DFT results

When Ti3Mg on amorphous SiO2 is calculated with r²SCAN with HSE06 band edges (remark: a learned potential made the glass; doubtful), the p-type barrier height is 5.85 eV. When monolayer PbI2 on RuAl(110) is calculated with r²SCAN+rVV10 with HSE06 band edges (remark: the sheet didn't stay whole; this method failed a lab check: a barrier's change between two contacts, against spectra), the p-type barrier height is 2.09 eV. We ran r²SCAN with HSE06 band edges on PtSr on amorphous HfO2 (remark: a learned potential made the glass; doubtful) and found that its p-type barrier height is 4.43 eV. We ran r²SCAN with HSE06 band edges on MoZr on amorphous HfO2 (remark: a learned potential made the glass; doubtful) and found that its p-type barrier height is 4.304 eV. We ran r²SCAN with HSE06 band edges on a crystalline W3Zr electrode on ZrO2 (remark: a learned potential made the glass; doubtful) and found that its p-type barrier height is 4.154 eV. We ran r²SCAN with HSE06 band edges on a largely disordered Be3Hf electrode on ZrO2, with 7 interfacial O atoms per nm² (remark: a learned potential made the glass; doubtful) and found that its p-type barrier height is 4.327 eV. We ran r²SCAN with hybrid band edges on Hf0.8Ga0.2O1.9/4H-SiC (remark: a learned potential made the glass) and found that its VBO (barrier for holes) is 2.046 eV. When a Nb electrode on Al2O3 is calculated with r²SCAN with HSE06 band edges (remark: a learned potential made the glass; doubtful), the p-type barrier height is 4.449 eV.